DFT results

Formula & Symmetry & Functional & Unit cell volume [Å³] & Number of atoms in the cell \\
\hline
ScTaO3S & C2/m & r²SCAN+rVV10 & 313.7 & 24 \\